Er2SnTe [I4_1/amd]
functional: r²SCAN+rVV10
density ρ: 8.42 g cm⁻³
decomposition energy (negative if stable): -12 meV/atom
total DOS at the Fermi energy: 0.15 per eV per atom

Ag5HgTi [P2/m]
functional: r²SCAN
density ρ: 10.56 g cm⁻³
decomposition energy (negative if stable): 10 meV/atom
cohesive energy: 2.81 eV per atom
total DOS at the Fermi energy: 0.35 per eV per atom

NdO4Pa [R-3m]
functional: r²SCANh
density ρ: 8.89 g cm⁻³
decomposition energy (negative if stable): -190 meV/atom

AsGaSZn [R3m]
functional: r²SCAN+rVV10
density ρ: 4.78 g cm⁻³
decomposition energy (negative if stable): 41 meV/atom
cohesive energy: 3.38 eV per atom

GaPd14Si [P4/mmm]
functional: r²SCAN
density ρ: 11.25 g cm⁻³
decomposition energy (negative if stable): 54 meV/atom
cohesive energy: 4.29 eV per atom
total DOS at the Fermi energy: 0.85 per eV per atom

InO2Ta [P2_1/c]
functional: r²SCAN
density ρ: 8.20 g cm⁻³
decomposition energy (negative if stable): 78 meV/atom
cohesive energy: 6.10 eV per atom
total DOS at the Fermi energy: 0.15 per eV per atom

Ga3LuO6 [P2_1/c]
functional: r²SCAN+rVV10
density ρ: 7.72 g cm⁻³
decomposition energy (negative if stable): 29 meV/atom
cohesive energy: 5.67 eV per atom

Si3V5 [P6_3/mcm]
functional: r²SCAN
density ρ: 5.36 g cm⁻³
cohesive energy: 5.25 eV per atom
total DOS at the Fermi energy: 0.557 per eV per atom
expt.: density = 5.27 g/cm³ (hexagonal, stabilized by carbon, boron or nitrogen)

C9Cr5NaSe8 [C2/m]
functional: DFT-LDA
density ρ: 4.65 g cm⁻³
decomposition energy (negative if stable): 87 meV/atom
total DOS at the Fermi energy: 0.06 per eV per atom

amorphous tantalum aluminum zirconium barium oxide (Ta0.59Al0.18Zr0.18Ba0.05O2.155)
functional: r²SCAN+rVV10
remark: a learned potential made the glass
density ρ: 6.60 g cm⁻³

Mo-Zr-Co glass (36 at.% Zr and 12 at.% Co, balance Mo)
functional: r²SCAN
remark: a learned potential made the glass
density ρ: 8.39 g cm⁻³

amorphous Se-Sb-Ge (7 at.% Sb and 5 at.% Ge, balance Se)
functional: r²SCAN+rVV10
remark: a learned potential made the glass
density ρ: 4.390 g cm⁻³
Young's modulus (Y): 13.484 GPa
average CN: 2.196
average bond length: 2.420 Å
ΔE_form: 0.010 eV per atom

CaH6Ni2Sr [P4/mmm]
functional: r²SCAN
density ρ: 4.55 g cm⁻³
decomposition energy (negative if stable): 18 meV/atom
cohesive energy: 3.20 eV per atom
total DOS at the Fermi energy: 0.17 per eV per atom

InGaAl2N4 [Amm2]
functional: r²SCAN
density ρ: 5.148 g cm⁻³
nearest-neighbor distance averaged over all atoms: 1.928 Å
cell parameter a: 3.220 Å
lattice parameter b: 6.458 Å
lattice constant c: 9.138 Å
⟨d_NN⟩ (N site, 4-fold coordination): 1.979 Å

WRu2Ir [Ama2]
functional: r²SCAN
density ρ: 16.96 g cm⁻³
decomposition energy (negative if stable): 13 meV/atom
cohesive energy: 7.15 eV per atom
total DOS at the Fermi energy: 0.63 per eV per atom

Ti4SnGeAs2Te4 [I-42m]
functional: r²SCAN+D3(BJ)
density ρ: 7.185 g cm⁻³
nearest-neighbor distance averaged over all atoms: 2.785 Å
cell parameter a: 5.459 Å
lattice constant c: 16.18 Å
average distance from Ge to its 8 nearest neighbors: 2.731 Å
average distance from Sn to its 8 nearest neighbors: 2.784 Å

Ge2N4Zr [Pm]
functional: r²SCAN
density ρ: 5.52 g cm⁻³
decomposition energy (negative if stable): 60 meV/atom
cohesive energy: 5.31 eV per atom

amorphous lanthanum hafnium bismuth oxide (La0.5Hf0.36Bi0.14O1.68)
functional: r²SCAN+rVV10
remark: a learned potential made the glass
density ρ: 7.57 g cm⁻³

Cd3Sn [P6_3/mmc]
functional: r²SCAN+rVV10
density ρ: 8.19 g cm⁻³
cohesive energy: 1.75 eV per atom
total DOS at the Fermi energy: 0.386 per eV per atom

AlB2-type CaSi2
functional: r²SCAN
density ρ: 2.62 g cm⁻³
decomposition energy (negative if stable): 94 meV/atom
cohesive energy: 4.14 eV per atom
total DOS at the Fermi energy: 0.51 per eV per atom
expt.: CaSi2 (C12, R-3m): density = 2.5 g/cm³

Ta2CrRe [Fm-3m]
functional: r²SCAN
density ρ: 15.99 g cm⁻³
decomposition energy (negative if stable): 71 meV/atom
cohesive energy: 6.97 eV per atom
total DOS at the Fermi energy: 0.56 per eV per atom

MoN2Ti [P6_3/mmc]
functional: r²SCAN
density ρ: 7.33 g cm⁻³
decomposition energy (negative if stable): 201 meV/atom
cohesive energy: 6.01 eV per atom
total DOS at the Fermi energy: 0.69 per eV per atom

LaAu2Sn2 [P4/nmm]
functional: r²SCAN
density ρ: 10.4 g cm⁻³

Fe-Ta-W glass (16 at.% Ta and 9 at.% W, balance Fe)
functional: r²SCAN
remark: a learned potential made the glass
density ρ: 10.999 g cm⁻³
average CN: 12.75
average bond length: 2.674 Å
ΔE_form: 0.182 eV per atom

Rh7In3 [C2/m]
functional: r²SCAN
density ρ: 11.46 g cm⁻³
decomposition energy (negative if stable): 92 meV/atom
cohesive energy: 4.75 eV per atom
total DOS at the Fermi energy: 0.98 per eV per atom

PtSe4W [P4_2/mcm]
functional: r²SCAN+rVV10
density ρ: 6.61 g cm⁻³
decomposition energy (negative if stable): 259 meV/atom
cohesive energy: 4.49 eV per atom

Ni-La-P glass (12 at.% La and 6 at.% P, balance Ni)
functional: r²SCAN
remark: a learned potential made the glass
density ρ: 8.21 g cm⁻³

amorphous Zr58La30Si12 oxide
functional: r²SCAN+rVV10
remark: a learned potential made the glass
density ρ: 5.43 g cm⁻³

FeLaO6PbSr [P2_1]
functional: r²SCAN+U
density ρ: 7.21 g cm⁻³
decomposition energy (negative if stable): 35 meV/atom

amorphous Ni60Al28Si12
functional: r²SCAN
remark: a learned potential made the glass
density ρ: 6.606 g cm⁻³
average CN: 12.087
average bond length: 2.532 Å
ΔE_form: -0.452 eV per atom

LaFCl2 [P63/mmc]
functional: HSE06+D3
density ρ: 3.887 g cm⁻³
nearest-neighbor distance averaged over all atoms: 2.692 Å
cell parameter a: 4.157 Å
lattice constant c: 13.06 Å
⟨d_NN⟩ (Cl site, 6-fold coordination): 2.983 Å

AuO6Pt2 [P4_2/mnm]
functional: r²SCAN
density ρ: 11.21 g cm⁻³
decomposition energy (negative if stable): 126 meV/atom
cohesive energy: 3.83 eV per atom
total DOS at the Fermi energy: 0.39 per eV per atom